Calculated properties

compound	space group	method	energy gain of the most stable altermagnetic configuration over the lowest non-altermagnetic one [meV per magnetic atom]
GaRh₄Fe₃	P4₂/mmc	r²SCAN	-42.6